First-principles data

When MgPb2As2 (R-3m) is calculated with r2SCAN+rVV10, the volume of the unit cell (hexagonal axes, Z = 3) is 393.0 Å³.
We ran HSE on orthorhombic Mg2VO3 (#71) and found that its unit-cell volume (12 atoms) is 114.0 Å³.
When KBaInP2 (Ima2) is calculated with GGA-PBE, the volume of the conventional unit cell (Z = 4) is 627.4 Å³.
When TiMo2Ge6 (C222) is calculated with HSE, the volume of the conventional unit cell is 271.2 Å³ and the number of atoms in the cell is 18.
When monoclinic InLu5N6 (#12) is calculated with GGA-PBEsol, the cell volume (Z = 2) is 312.0 Å³ and the volume per atom is 13.00 Å³.
We ran DFT-LDA on orthorhombic PdPtSTe (#25) and found that its cell volume (4 atoms) is 86.56 Å³.
When trigonal Ni2SnCuIn2 (#156) is calculated with MACE-MPA-0 (machine-learned potential), the volume of the unit cell is 111.0 Å³, the number of atoms in the cell is 6 and the volume per atom is 18.50 Å³.
We ran r²SCAN on monoclinic Sc6Sb3As2Se (#12) and found that its unit cell volume (Z = 2) is 548.9 Å³ and its volume per atom is 22.87 Å³.
We ran r2SCAN+U on monoclinic NiTi13O28 (#12) and found that its conventional cell volume is 867.7 Å³ and its number of atoms in the cell is 84.
When orthorhombic MgHgZnS3 (#44) is calculated with DFT-LDA, the conventional cell volume (Z = 2) is 263.2 Å³.
When rhombohedral K3Pd3P2 (#166) is calculated with r²SCAN, the volume of the unit cell (hexagonal axes, 24 atoms) is 569.3 Å³.
When monoclinic Fe3Co7 (#12) is calculated with r2SCAN+rVV10, the unit cell volume (Z = 2) is 222.4 Å³.
When rhombohedral ZnSnAsSb (#160) is calculated with r2SCAN+D3(BJ), the cell volume V (hexagonal axes, Z = 3) is 333.4 Å³.
We ran r2SCAN0 on monoclinic MgAl15Hf7O36(PO4) (#6) and found that its volume of the conventional unit cell (64 atoms) is 702.7 Å³ and its volume per atom is 10.98 Å³.
When orthorhombic In3PAsSb (#44) is calculated with GGA-PBE, the unit-cell volume is 368.5 Å³, the number of atoms in the cell is 12 and the volume per atom is 30.71 Å³.
When triclinic C5H3ClN2O2 (#1) is calculated with HSE06+D3(BJ), the unit cell volume is 152.4 Å³ and the number of atoms in the cell is 13.
We ran GFN1-xTB (tight binding) on trigonal Pb2Bi2Se5 (#164) and found that its conventional cell volume is 233.2 Å³, its number of formula units Z is 1 and its volume per atom is 25.92 Å³.
We ran r2SCAN+rVV10 on tetragonal KHg2Cl3 (#129) and found that its volume of the conventional unit cell (Z = 2) is 324.4 Å³.
We ran r²SCAN on tetragonal Sc3TiIr4 (#123) and found that its volume of the conventional unit cell is 129.8 Å³, its number of atoms in the cell is 8 and its volume per atom is 16.22 Å³.
We ran GFN1-xTB (tight binding) on trigonal In2GaAs3 (#156) and found that its unit cell volume (Z = 2) is 313.6 Å³ and its volume per atom is 26.14 Å³.
We ran HSE on cubic CaHfPb2O6 (#216) and found that its unit cell volume is 568.2 Å³ and its number of atoms in the cell is 40.
We ran r2SCAN+rVV10 on monoclinic ScGaTe2Se (#12) and found that its unit cell volume (Z = 12) is 1729 Å³.
When rhombohedral TlAsS2 (#166) is calculated with r2SCAN+rVV10, the unit cell volume (hexagonal axes, 12 atoms) is 270.4 Å³.
We ran SevenNet-l3i5+D3(BJ) (machine-learned potential) on TeO2Cl2 (Fdd2) and found that its volume of the conventional unit cell is 956.5 Å³ and its number of formula units Z is 8.